Calculated properties

La4ScZn5 in P4/mmm, tetragonal was studied in r2SCAN, where its electrons per atom (filled shells, Zn 3d) equals 9.9 and its band centre from the Fermi level (filled shells, Zn 3d) equals -7.22 eV.
Within r2SCAN, La2Pt9Al in Cmmm, orthorhombic is found to have an electrons per atom (filled shells, Al 3p) of 2.2 and a band centre from the Fermi level (filled shells, Al 3p) of -4.16 eV.
Within r2SCAN, Ni6AlAs in P4/mmm is found to have an electrons per atom (filled shells, Ni 3d) of 8.9, a band centre from the Fermi level (filled shells, Ni 3d) of -2.05 eV, an electrons per atom (filled shells, Al 3p) of 2.4, a band centre from the Fermi level (filled shells, Al 3p) of -4.39 eV, an electrons per atom (filled shells, As 4s) of 1.7 and a band centre from the Fermi level (filled shells, As 4s) of -12.65 eV.
Ti2Fe2CoRhAl2 in P-4m2, tetragonal was studied in r2SCAN, where its electrons per atom (filled shells, Rh 4d) equals 8.3, its band centre from the valence band top (filled shells, Rh 4d) equals -3.60 eV, its electrons per atom (filled shells, Al 3p) equals 2.5 and its band centre from the valence band top (filled shells, Al 3p) equals -3.42 eV.